When NaPt3O6 (Cmmm, orthorhombic) is calculated with PBEsol, the e-ph-limited resistivity at 300 K, minimised over current direction is 8.84 micro-ohm cm, the maximum-to-minimum directional resistivity ratio is 61.23, the phonon-limited electrical resistivity at 77 K from the Ziman formula is 1.13 micro-ohm cm, the phonon-limited TCR at 300 K is 0.476 % per K, the Drude relaxation time at 300 K is 46.5 fs and the plasma frequency (PBEsol) is 2.53 eV.
We ran r2SCAN on RbIn (R-3m, rhombohedral) and found that its e-ph-limited resistivity at 300 K, minimised over current direction is 64.71 micro-ohm cm.
When SrNiAl4 (Pmma) is calculated with PBEsol, the e-ph-limited resistivity at 300 K, minimised over current direction is 23.15 micro-ohm cm, the maximum-to-minimum directional resistivity ratio is 1.45, the phonon-limited electrical resistivity at 77 K from the Ziman formula is 3.44 micro-ohm cm, the phonon-limited TCR at 300 K is 0.380 % per K, the Drude relaxation time at 300 K is 17.4 fs and the plasma frequency (PBEsol) is 3.23 eV.
When Mn3Co4Ge (I4/mmm, tetragonal) is calculated with PBEsol, the e-ph-limited resistivity at 300 K, minimised over current direction is 40.78 micro-ohm cm, the average current spin polarisation with electron–phonon scattering alone is 100 %, the absolute value of the average spin polarisation of the phonon-limited current is 100 % and the max. current spin polarization P_max over all directions (e–ph scattering only) is 100 %.